[HISS+SOC] hexagonal ZrPtGa (space group P63/mmc): cell volume V = 101.9 Å³, number of formula units Z = 2, volume per atom = 16.99 Å³
[PBEsol] cubic Sc2NiAg (space group Fm-3m): cell volume V = 277.1 Å³, number of atoms in the cell = 16
[r2SCAN] tetragonal BaCa3Au4 (space group P4/mmm): cell volume V = 205.4 Å³, number of formula units Z = 1, volume per atom = 25.67 Å³
[r2SCAN] tetragonal CaYB12 (space group P4/mmm): cell volume V = 138.7 Å³, number of formula units Z = 1
[r2SCAN] pseudobrookite-type magnesium dititanate: cell volume V (Z = 4) = 363.2 Å³
[OFR2] WC-type tantalum(III) nitride: cell volume V (2 atoms) = 21.50 Å³
[HSE06] tetragonal BaCa2Al (space group P4/mmm): cell volume V = 154.9 Å³, number of formula units Z = 1, volume per atom = 38.73 Å³
[r2SCAN] BaSrGa2Al2 (space group P4mm): cell volume V = 158.8 Å³, number of formula units Z = 1
[r2SCAN] tetragonal Zr3GeO8 (space group I-42m): cell volume V (Z = 2) = 264.2 Å³
[PBEsol] Ag2Ni3Sn2 (space group R-3m): cell volume V (hexagonal axes, 21 atoms) = 322.7 Å³, volume per atom = 15.37 Å³
[PET-OMat-S+D3(BJ) (machine-learned potential)] Bi3AsS2Te4 (space group R3m): cell volume V (hexagonal axes) = 871.3 Å³, number of atoms in the cell = 30, volume per atom = 29.04 Å³
[HSE06] Ag2Ga2Se3S (space group C2): cell volume V (16 atoms) = 387.7 Å³
[r2SCAN] monoclinic In3P2As (space group Cc): cell volume V = 638.7 Å³, number of atoms in the cell = 24
[BLYP] monazite lanthanum(III) phosphate: cell volume V = 327.1 Å³, number of formula units Z = 4
[PBEsol] Sr4ZnAl (space group P4/mmm): cell volume V = 215.3 Å³, number of atoms in the cell = 6
[PET-OMAD-S (machine-learned potential)] rhombohedral K4ZnP2 (space group R-3m): cell volume V (hexagonal axes, Z = 3) = 696.4 Å³
[r2SCAN] Sc2Ni (space group Pnma): cell volume V = 223.9 Å³, number of atoms in the cell = 12
[Stillinger-Weber (force field)] trigonal Cd3HgS2Te2 (space group P3m1): cell volume V (8 atoms) = 232.5 Å³
[r2SCAN+U] YAcCr2O8 (space group F222): cell volume V (Z = 4) = 701.3 Å³, volume per atom = 14.61 Å³
[rSCAN] PtB (space group P4/nmm): cell volume V = 46.62 Å³, number of formula units Z = 2
[EAM (force field)] TiTa2Mo (space group Immm): cell volume V (8 atoms) = 137.3 Å³, volume per atom = 17.17 Å³
[HSE12s] orthorhombic VWRhPt (space group Pmmm): cell volume V (Z = 1) = 56.18 Å³, volume per atom = 14.05 Å³
[PET-OMat-S (machine-learned potential)] cubic nickel monogermanide (space group P213): cell volume V (Z = 4) = 105.4 Å³
[PET-OMat-S (machine-learned potential)] defect stannite ZnIn2Se4 (space group I-42m): cell volume V = 399.7 Å³, number of formula units Z = 2
[SevenNet-0 (machine-learned potential)] trigonal Cd6S4SeTe (space group P3m1): cell volume V (12 atoms) = 340.4 Å³
[PET-OMat-S (machine-learned potential)] tetragonal NaLiWO4 (space group I-4): cell volume V = 238.2 Å³, number of formula units Z = 2
[PBE] InBAsSb (space group R3m): cell volume V (hexagonal axes) = 285.7 Å³, number of formula units Z = 3
[r2SCAN+D3(BJ)] c-hafnium(IV) oxide: cell volume V (Z = 4) = 128.6 Å³
[r2SCAN+rVV10] γ-calcium orthosilicate (space group Pnma): cell volume V (28 atoms) = 379.4 Å³
[r2SCAN] tetragonal Pd2SeI2 (space group P41212): cell volume V (20 atoms) = 690.8 Å³
[LDA] tetragonal Rb2AsOF5 (space group I4mm): cell volume V (18 atoms) = 280.7 Å³
[PET-MAD-S 1.6 (machine-learned potential)] monoclinic Ta4P4TeSe3 (space group C2): cell volume V = 430.1 Å³, number of formula units Z = 2